Calculated properties

Within the Bethe-Salpeter equation (on r2SCAN's bands), RhTa13O34 (space group P-1) is found to have a lowest singlet exciton binding energy from the Bethe–Salpeter equation of 1.268 eV, a ΔE_ST of 445.2 meV and an energy spacing from the lowest singlet exciton (S_1) to the first nondark one of 834 meV.

Within the Bethe-Salpeter equation (on r2SCAN's bands), KAcS2 (space group Fd-3m) is found to have a lowest singlet exciton binding energy from the Bethe–Salpeter equation of 0.400 eV, a ΔE_ST of 80.2 meV, an energy spacing from the lowest singlet exciton (S_1) to the first nondark one of 121 meV and a first bright exciton energy above S_1 of 147 meV.

Rb2AgVSe4 (space group P42/nnm) was studied in the Bethe-Salpeter equation (on r2SCAN's bands), where its lowest singlet exciton binding energy from the Bethe–Salpeter equation equals 0.489 eV, its first bright exciton energy above S_1 equals 96 meV, its energy spacing from the lowest singlet exciton (S_1) to the first nondark one equals 96 meV, its total oscillator strength of the lowest bright exciton equals 1.22 per nm³, its polarization-maximized oscillator strength of the lowest bright excitonic transition equals 1.8 per nm³ and its ΔE_ST equals 66.8 meV.

Si3O6At (space group C2/m, no. 12) was studied in the Bethe-Salpeter equation (on r2SCAN's bands), where its lowest singlet exciton binding energy from the Bethe–Salpeter equation equals 2.465 eV, its first bright exciton energy above S_1 equals 1901 meV, its energy spacing from the lowest singlet exciton (S_1) to the first nondark one equals 222 meV, its total oscillator strength of the lowest bright exciton equals 0.25 per nm³, its polarization-maximized oscillator strength of the lowest bright excitonic transition equals 0.7 per nm³ and its ΔE_ST equals 593.0 meV.